DFT results

According to PET-MAD-S 1.6 (machine-learned potential), Sb2Se8I (space group I422) has a volume of the unit cell (Z = 4) of 1282 Å³ and a volume per atom of 29.14 Å³.

At the r2SCAN level, Zr2SiAsSe2 (space group Pmmm) shows a volume of the unit cell of 245.6 Å³ and a number of atoms in the cell of 12.

According to r2SCAN+D3(BJ), NaBVO4 (space group I-4) has a volume of the unit cell of 167.8 Å³ and a number of atoms in the cell of 14.

According to rev-vdW-DF2, ZnSrBaAs2 (space group Cmc2_1) has a volume of the unit cell (20 atoms) of 579.2 Å³ and a volume per atom of 28.96 Å³.

At the LDA level, SiSn (space group P6_3mc) shows a volume of the unit cell (12 atoms) of 314.4 Å³.

According to PBEsol, AlGaZnO4 (space group Imma) has a volume of the unit cell (Z = 4) of 277.4 Å³.

According to r2SCAN, ZnICl (space group Pna2_1) has a volume of the unit cell of 404.6 Å³, a number of atoms in the cell of 12 and a volume per atom of 33.72 Å³.

At the r2SCAN level, V6C3N2 (space group C2/m) shows a volume of the unit cell of 209.2 Å³ and a number of formula units Z of 2.